Simulation summary

At the r2SCAN+rVV10 level, the (10-11) face of RhPS (R3) shows a surface energy of 1.43 J/m^2. According to LDA, PdAs2 (C2/c) has a lowest optical phonon frequency at Γ (imaginary shown as negative) of 67.79 cm^-1. According to r²SCAN, the (0001) face of NbSnS2 (P6_3/mmc) (outermost layer Sn, subsurface S) has a work function Φ of 3.26 eV. At the r²SCAN level, AlGe2N3 (Pca2_1) shows a calculated density of 4.70 g cm⁻³, a formation energy with respect to competing phases of 83 meV/atom and an E_coh per atom of 4.84 eV per atom. According to HSE06 + spin-orbit coupling, electrons in MgTa2O6 (P42/mnm) has a Seebeck coefficient (1e+18 cm⁻³ doping, 600 K) of -728 μV K⁻¹, a Seebeck coefficient (1e+19 cm⁻³ doping, 600 K) of -530 μV K⁻¹, a Seebeck coefficient (1e+20 cm⁻³ doping, 600 K) of -332 μV K⁻¹ and a Seebeck coefficient (1e+21 cm⁻³ doping, 600 K) of -135 μV K⁻¹. According to r2SCAN+rVV10 with HSE06 band edges, cubic Co2MnSi (110) on top of hexagonal silicon nitride (10-10) (remark: this method failed a lab check: a barrier's change between two metals on one substrate) has an n-type barrier height of 3.75 eV and a p-type barrier height of 2.04 eV. According to HSE, the (110) face of Au3Ni (P4/mmm) (8.2 Å film) has a calculated E_g of 0.00 eV. At the r²SCAN level, SnCuSbS4 (Imma) shows a phonon free energy F_ph(50 K) of 31 meV/atom, a phonon free energy F_ph(100 K) of 27 meV/atom, a phonon free energy F_ph(200 K) of 7 meV/atom, a phonon free energy F_ph(298 K) of -23 meV/atom, a phonon free energy F_ph(600 K) of -159 meV/atom and a phonon free energy F_ph(1000 K) of -399 meV/atom. At the r²SCAN level, Nb6InS8 (P-3) shows a PDOS(E_F) of indium 5s orbitals per eV per atom of In of 0.040, a PDOS(E_F) of indium 5p orbitals per eV per atom of In of 0.52, a PDOS(E_F) of niobium 4d orbitals per eV per atom of Nb of 0.30 and a PDOS(E_F) of sulfur 3p orbitals per eV per atom of S of 0.051. At the r2SCAN with HSE06 band edges level, interstitial H in Mg3Nb2O8 (Cmce) (in the growth that favours it most) shows an energy of formation for net charge +1 with the electron chemical potential at the VBM of -2.98 eV, an energy of formation for net charge 0 with the electron chemical potential at the VBM of 1.51 eV and an energy of formation for net charge -1 with the electron chemical potential at the VBM of 6.06 eV. According to r2SCAN+rVV10, AuNiBa3 (C2/m) has an electron occupation of the 5p subshell per barium atom of 6.0, a normalized first moment of the occupied Ba 5p projected density of states about E_F of -14.28 eV, an electron occupation of the 3d subshell per nickel atom of 9.1, a normalized first moment of the occupied Ni 3d projected density of states about E_F of -1.71 eV, an electron occupation of the 5d subshell per gold atom of 9.8 and a normalized first moment of the occupied Au 5d projected density of states about E_F of -4.62 eV. At the r2SCAN+rVV10 level, BaAlBi2 (Cmcm) shows an interband ε_2 averaged over 800–2500 nm of 13. According to r2SCAN+rVV10, amorphous Zr51Ba28Ti21 oxide (remark: a learned potential made the glass) has a mean Born effective charge (BEC) on barium atoms of 2.82 e, a mean Born effective charge (BEC) on oxygen atoms of -2.46 e, a mean Born effective charge (BEC) on titanium atoms of 4.34 e and a mean Born effective charge (BEC) on zirconium atoms of 4.96 e. According to r²SCAN, YZr2Ga (Cmcm) has an electric field gradient V_zz at Y of -1.28 ×10²¹ V/m², an Y-site field-gradient asymmetry parameter of 0.05, an electric field gradient V_zz at Ga of 1.69 ×10²¹ V/m², a Ga-site field-gradient asymmetry parameter of 0.61, a size of the Ga NMR quadrupolar coupling C_Q of 7.00 MHz and a highest nuclear quadrupole resonance frequency of gallium of 3.71 MHz. At the r²SCAN level, Ga4Cu4Pd (I4/mmm) shows an electric field gradient V_zz at Pd of -3.37 ×10²¹ V/m², a Pd-site field-gradient asymmetry parameter of 0.00, a size of the Pd NMR quadrupolar coupling C_Q of 53.7 MHz, a highest nuclear quadrupole resonance frequency of palladium of 16.1 MHz, an electric field gradient V_zz at Cu of 2.13 ×10²¹ V/m² and a Cu-site field-gradient asymmetry parameter of 0.83. At the r²SCAN level, YFe8Al4 (I4/mmm) shows a density of states at the Fermi level of 0.60 per eV per atom. At the GGA-PBEsol level, CoZr2Si2 (C2/m) (-0.8% uniaxial strain along [010]) (remark: without LO-TO splitting) shows a maximum zone-center phonon frequency (no LO-TO splitting) of 430 cm^-1. According to GGA-PBEsol, AlGa4InAs6 (Pmm2) has a calculated E_g of 0.40 eV. At the TPSS level, SrAu2Zn2 (I4/mmm) shows a density of states N(E) averaged over approximately E_F ± 0.2 eV of 0.417 states/eV per atom. At the r²SCAN level, Al3RuMg2 (P6_3/mmc) shows a bare conduction-electron plasma energy E_p of 4.55 eV, a lowest of the three principal unscreened plasma energies of 3.57 eV, a lowest plasmon energy ħω_pl of 16.40 eV, a solar-weighted absorptance of an optically thick sample of 39 %, a T_lum (film thickness 10 nm) of 20 % and a width of the hyperbolic region of 0.00 eV. At the r2SCAN + spin-orbit coupling level, holes in the valence band of hexagonal CaH2 shows a Seebeck coefficient (1e+18 cm⁻³ doping, 300 K) of 393 μV K⁻¹, a Seebeck coefficient (1e+19 cm⁻³ doping, 300 K) of 201 μV K⁻¹ and a Seebeck coefficient (1e+20 cm⁻³ doping, 300 K) of 57 μV K⁻¹. According to r2SCAN with HSE06 band edges, P on the Si site (P_Si) in Na2K4Si6O15 (C2/c) (site 8f at 0.07 0.25 0.89, in the growth that favours it most) has an energy of formation for net charge +1 with the electron chemical potential at the VBM of -2.46 eV and an energy of formation for net charge -1 with the electron chemical potential at the VBM of 6.67 eV. At the r²SCAN level, Rb2GeO3 (P2_1/c) shows an electron effective mass m* of 0.44 m₀. According to r²SCAN, CuV9 (Cmmm) has a V/N of 13.1 Å^3/atom.